Simulation summary

Within r2SCAN+rVV10 with HSE06 band edges, a vanadium-for-Dy substitution in Cs3Tb2DyS6 in C2/m, monoclinic is found to have a non-4f unpaired-electron count for net charge +2 of 0.00, a non-4f unpaired-electron count for net charge +1 of 1, a non-4f unpaired-electron count for net charge 0 of 2 and a non-4f unpaired-electron count for net charge -1 of 3.

Within r2SCAN with HSE06 band edges, the point defect Tb_Mg in wadsleyite (magnesium orthosilicate) in Imma, orthorhombic (4e site (0, 0.25, 0.03)) (remark: further charges may be stable) is found to have a non-4f unpaired-electron count for net charge +1 of 0.00 and a non-4f unpaired-electron count for net charge 0 of 1.